Formula  Symmetry  Case  Method  Result
Na3PuI6  No. 5  -  r2SCAN+U  net magnetic moment 0.5 μB per atom
ZnIn2Ga2As4Te  No. 1  -  r2SCAN+rVV10  bulk modulus 62 GPa
PdPt3As  Cmcm  -  r²SCAN  resistivity times mean free path along worst axis 12.9 ×10⁻¹⁶ Ω m²
Sr2AgAu  No. 11  -  r²SCAN  nearest neighbours (Ag–Au) 2.91 Å; nearest neighbours (Sr–Ag) 3.29 Å; nearest neighbours (Sr–Au) 3.30 Å
Co2NbIn  No. 225  -  r²SCAN  net magnetic moment 0.5 μB per atom
MgScPt  Cmcm  -3% biaxial strain in the (001) plane  HSE  lowest optical phonon at the zone centre (negative if imaginary) 64.78 cm⁻¹
Mn2RhN  No. 160  -  r²SCAN  interband ε2 (3 eV) 14; interband ε2 (5 eV) 7.0
L12 NiAu3  Pm-3m  -  PBEsol+DMFT  largest lasting moment of a d shell in the paramagnet 0.632 μB; largest instantaneous moment of a d shell 1.008 μB; mass enhancement of the quasiparticles 2.803
Ag2HgSiSe2S2  No. 42  -  r²SCAN  field gradient Vzz (Ag) 5.51 ×10²¹ V/m²; field gradient's asymmetry (Ag) 0.51; field gradient Vzz (Si) 1.13 ×10²¹ V/m²; field gradient Vzz (Se) -25.8 ×10²¹ V/m²; field gradient's asymmetry (Se) 0.78
LaAlTeO6  No. 149  temperature: 300  Boltzmann equation in PET-MAD, on a structure that the potential relaxed and DFT didn't  mean lattice thermal conductivity at 300 K by the Boltzmann equation in a learned potential 8.46 W/(m K); lattice thermal conductivity in its best direction at 300 K by the Boltzmann equation in a learned potential 8.69 W/(m K); lattice thermal conductivity in its worst direction at 300 K by the Boltzmann equation in a learned potential 8.00 W/(m K); ratio of the best direction's lattice thermal conductivity to the worst's at 300 K by the Boltzmann equation in a learned potential 1.09; mean lattice thermal conductivity with one isotope of each element at 300 K by the Boltzmann equation in a learned potential 8.51 W/(m K); mean width of the phonons, as a share of their frequency, at 300 K by the Boltzmann equation in a learned potential 1.14 %
Sc2Zn5In  No. 38  -  r²SCAN  computed band gap 0.0 eV
Ba2CaNbS6  No. 12  -  r2SCAN-L  computed band gap 0.0 eV